Q: What does MACE-MPA-0 (machine-learned potential) give for orthorhombic InKSe (Cmcm)?
A: The cell volume V is 396.0 Å³ and the number of formula units Z is 4.

Q: What does rev-vdW-DF2 give for SrPdCl6 (R-3m)?
A: The conventional cell volume (hexagonal axes) is 605.6 Å³ and the number of formula units Z is 3.

Q: What does LDA give for VZn5 (Cmmm)?
A: The unit cell volume (Z = 2) is 153.0 Å³.

Q: What does r²SCAN give for cubic AgTlCs2F6 (Fm-3m)?
A: The unit-cell volume is 768.4 Å³ and the number of atoms in the cell is 40.